crystal & space group & method & remark & magnetic moment [μB/formula unit] \\
\hline
Zn₈Se₇S & F4̄3m & r²SCAN+rVV10 & - & 0.00 \\
AgTi & Pmma & MS2 & another spin order may be lower & 1.27 \\